Computed values

Q: What does PBEsol+DMFT give for Al2CoNi3 in No. 10?
A: The Sommerfeld coefficient γ is 28.158 mJ/(mol K²).